Calculated properties

GeC<sub>3</sub> (space group P-4m2) by GGA-PBEsol → unit cell volume 34.26 Å³, number of atoms in the cell 4
Ta<sub>2</sub>Mo (space group C2/m) by r²SCAN → conventional cell volume 205.6 Å³, number of atoms in the cell 12
K<sub>2</sub>Y<sub>4</sub>Cu<sub>4</sub>Se<sub>9</sub> (space group C2/m) by r²SCAN → unit cell volume 908.6 Å³, number of formula units Z 2
Ti<sub>2</sub>RuZn (space group P4/mmm) by HSE → conventional cell volume (Z = 1) 59.08 Å³, volume per atom 14.77 Å³
Mn<sub>2</sub>PCl (space group R3m) by PET-OMat-S (machine-learned potential) (remark: doubtful: it relaxed to a cell whose proportions differ from the given one's by over 8%) → cell volume (hexagonal axes, Z = 3) 202.3 Å³
GdGaO<sub>2</sub> (space group R-3m) by r²SCAN → unit cell volume (hexagonal axes, Z = 6) 384.2 Å³
double perovskite strontium aluminum tantalate (space group Fm-3m) by CHGNet 0.3.0 (machine-learned potential) → conventional cell volume (Z = 4) 486.3 Å³
SrAuZnSi<sub>2</sub> (space group F222) by GGA-PBEsol → cell volume 375.5 Å³, number of atoms in the cell 20, volume per atom 18.78 Å³
NbWS<sub>4</sub> (space group P2/m) by GFN1-xTB (tight binding) → unit cell volume 97.87 Å³, number of atoms in the cell 6
Co<sub>3</sub>RhIr<sub>12</sub> (space group P4/mmm) by r²SCAN → unit-cell volume 218.9 Å³, number of formula units Z 1
Ba3Se2Te (space group P-3m1) by r²SCAN → volume of the conventional unit cell (Z = 1) 234.0 Å³
Ba2NF (space group I41/amd) by r2SCAN+rVV10 → unit cell volume 363.4 Å³, number of formula units Z 4
lanthanum oxytelluride (La<sub>2</sub>O<sub>2</sub>Te) (space group I4/mmm) by r²SCAN → cell volume V (10 atoms) 224.6 Å³
Cd<sub>2</sub>SnSe<sub>4</sub> (space group I-4) by HSE → volume of the unit cell 409.8 Å³, number of formula units Z 2, volume per atom 29.27 Å³
NaGaO2 (space group Pna21) by HSE → volume of the unit cell 211.7 Å³, number of formula units Z 4
HgCdTe<sub>2</sub> (space group P-4m2) by PET-OMat-S (machine-learned potential) → cell volume V 146.8 Å³, number of formula units Z 1
HfZrTi<sub>4</sub>N<sub>6</sub> (space group C2/m) by SevenNet-0 (machine-learned potential) → unit cell volume 249.6 Å³, number of atoms in the cell 24
MnSe (space group R-3m) by BLYP → unit cell volume (hexagonal axes) 126.9 Å³, number of formula units Z 3
Ta<sub>2</sub>SnTe<sub>6</sub> (space group C2/m) by rVV10 → unit-cell volume (Z = 2) 542.7 Å³
Tm2S3 (space group Ia-3) by HSE → conventional cell volume 1953 Å³, number of atoms in the cell 80
magnesium metasilicate (MgSiO<sub>3</sub>) (space group C2/c) by r²SCAN → unit-cell volume 691.8 Å³, number of atoms in the cell 60
Zr<sub>4</sub>GeC<sub>2</sub>Se (space group P-6m2) by r2SCAN+rVV10 → cell volume V (Z = 1) 131.5 Å³
B19 TiPt by GGA-PBE → unit cell volume 62.72 Å³, number of formula units Z 2
CoPdSi (space group P63/mmc) by SevenNet-l3i5 (machine-learned potential) → volume of the conventional unit cell 74.65 Å³, number of formula units Z 2